DFT results

We ran r2SCAN meta-GGA on the magnesium zinc ruthenium oxide Mg₂ZnRuO₆ (R3) and found that its Bader volume averaged over Mg sites is 4.6 Å³, its Bader volume averaged over Zn sites is 9.0 Å³, its Bader volume averaged over Ru sites is 9.4 Å³ and its Bader volume averaged over O sites is 12.7 Å³.
We ran r2SCAN meta-GGA on Cr₄PtGa₁₇ intermetallic (F-43m) and found that its Bader volume averaged over Cr sites is 12.0 Å³, its Bader volume averaged over Pt sites is 24.7 Å³ and its Bader volume averaged over Ga sites is 17.0 Å³.
When Mg₅Ga₄Al₄ intermetallic (I4/m) is calculated with r2SCAN meta-GGA, the Bader volume averaged over Mg sites is 7.7 Å³, the Bader volume averaged over Ga sites is 36.2 Å³ and the Bader volume averaged over Al sites is 15.0 Å³.
When the lanthanum magnesium zinc germanide La₂Mg₃Zn₃Ge₃ (P-62m) is calculated with r2SCAN meta-GGA, the Bader volume averaged over La sites is 23.8 Å³, the Bader volume averaged over Mg sites is 6.8 Å³, the Bader volume averaged over Zn sites is 22.2 Å³ and the Bader volume averaged over Ge sites is 31.2 Å³.
When Sc₂Fe₂Ga intermetallic (Immm) is calculated with r2SCAN meta-GGA, the Bader volume averaged over Sc sites is 11.9 Å³, the Bader volume averaged over Fe sites is 19.8 Å³ and the Bader volume averaged over Ga sites is 20.2 Å³.
We ran r2SCAN meta-GGA on the niobium indium boride Nb₃InB₂ (P6₃/mmc) and found that its Bader volume averaged over Nb sites is 14.1 Å³, its Bader volume averaged over In sites is 24.3 Å³ and its Bader volume averaged over B sites is 12.4 Å³.
When CaUO2(SeO3)2 (P-1) is calculated with r2SCAN meta-GGA, the Bader volume averaged over Ca sites is 11.9 Å³, the Bader volume averaged over U sites is 14.7 Å³, the Bader volume averaged over Se sites is 16.0 Å³ and the Bader volume averaged over O sites is 15.7 Å³.
We ran r2SCAN meta-GGA on BaCu2F8 (I422) and found that its Bader volume averaged over Ba sites is 24.9 Å³, its Bader volume averaged over Cu sites is 9.4 Å³ and its Bader volume averaged over F sites is 15.5 Å³.